DFT results

Rb2SeCl4IBr (I4mm) / PBEsol+D3(BJ) / unit-cell volume (Z = 2) 509.0 Å³
Ca3Hf2O7 (Ccce) / r2SCAN meta-GGA / unit cell volume 646.1 Å³ / number of atoms in the cell 48
Cs2GeF2Cl4 (I4/mmm) / r2SCAN meta-GGA / unit cell volume (18 atoms) 506.9 Å³ / volume per atom 28.16 Å³
SnGe2C (P3m1) / r2SCAN+rVV10 / cell volume 76.28 Å³ / number of atoms in the cell 4 / volume per atom 19.07 Å³
CdIn4Bi4S (R3m) / PET-OMAD-S (machine-learned potential) / conventional cell volume (hexagonal axes, 30 atoms) 1060 Å³
RuPdZn2 (Fm-3m) / SCAN / cell volume (16 atoms) 214.9 Å³
BaSn2O5 (Pbam) / r2SCAN meta-GGA / conventional cell volume (Z = 4) 479.0 Å³
CsRb2Ir3S6 (Cm) / MS-B86bl / cell volume V (Z = 2) 528.3 Å³
B1 NbC / DFT-LDA / unit cell volume 86.72 Å³ / number of atoms in the cell 8 / volume per atom 10.84 Å³
Sn3PbSe2S2 (P4/mmm) / PET-OMat-S (machine-learned potential) / unit cell volume 216.2 Å³ / number of formula units Z 1
SrCaCdAsP (Cmc2_1) / r2SCAN+rVV10 / conventional cell volume (Z = 4) 507.4 Å³
LaRu2Si2 (I4/mmm) / DFT (PBEsol) / unit cell volume (10 atoms) 173.6 Å³ / volume per atom 17.36 Å³
ordered Hg0.4Cd0.6Se (P3_121) / r2SCAN+rVV10 / unit-cell volume (30 atoms) 762.0 Å³
ordered Zn0.5Cd0.5Sc2Se4 (C2) / PET-MAD-S 1.6 (machine-learned potential) / unit cell volume (28 atoms) 810.5 Å³
Na2SnH5F (I4mm) / SevenNet-0 (machine-learned potential) (remark: doubtful: it relaxed to a cell whose proportions differ from the given one's by over 8%) / cell volume V (Z = 2) 244.9 Å³
LaLuS2 (R-3m) / r2SCAN meta-GGA / unit-cell volume (hexagonal axes, Z = 3) 267.5 Å³
BiInTe3 (R3m) / HSE06+D3 / cell volume (hexagonal axes) 461.1 Å³ / number of atoms in the cell 15
CsLiTlBi (R3m) / DFT (PBEsol) / unit cell volume (hexagonal axes) 434.2 Å³ / number of formula units Z 3
Ti2CoIrGe2 (Pmc2_1) / mBEEF / unit cell volume 169.0 Å³ / number of formula units Z 2
LiNiRhGe (F-43m) / r2SCAN meta-GGA / unit cell volume 190.4 Å³ / number of atoms in the cell 16
ordered ZrIrAl1.5Ga0.5 (Cm) / DFT (PBEsol) / unit-cell volume 267.1 Å³ / number of atoms in the cell 16 / volume per atom 16.69 Å³
CaSnC2O6 (R-3) / HSE06 hybrid DFT / cell volume (hexagonal axes) 400.5 Å³ / number of atoms in the cell 30
Sc2Ag3 (I4/mmm) / DFT (PBEsol) / unit cell volume 185.9 Å³ / number of atoms in the cell 10
WTiSi4 (P4/nmm) / PET-OMat-S (machine-learned potential) / volume of the unit cell (Z = 2) 167.7 Å³
GaSiAsSe (R3m) / r2SCAN+D4 / volume of the unit cell (hexagonal axes, 12 atoms) 285.6 Å³ / volume per atom 23.80 Å³
MgHfO3 (R32) / MACE-MPA-0+D3(BJ) (machine-learned potential) / unit cell volume (hexagonal axes) 345.5 Å³ / number of atoms in the cell 30
Li2HgSiS3Se (Cc) / r2SCAN meta-GGA / volume of the unit cell (32 atoms) 697.4 Å³
La3V3Tl2C2 (P-4m2) / r2SCAN meta-GGA / cell volume (10 atoms) 214.6 Å³
ordered Ba0.25Sr0.75F2 (Pm-3m) / PET-MAD-S 1.6+D3(BJ) (machine-learned potential) / unit-cell volume 203.0 Å³ / number of atoms in the cell 12
Al8O7Cl8 (P2_1/m) / r2SCAN+rVV10 / volume of the unit cell (Z = 2) 696.9 Å³ / volume per atom 15.15 Å³
Ag2ZnGeSe4 (Fmm2) / r2SCAN meta-GGA / cell volume V 794.8 Å³ / number of atoms in the cell 32 / volume per atom 24.84 Å³
chalcopyrite ZnGeP2 (I-42d) / DFT-LDA / unit-cell volume (16 atoms) 312.0 Å³ / volume per atom 19.50 Å³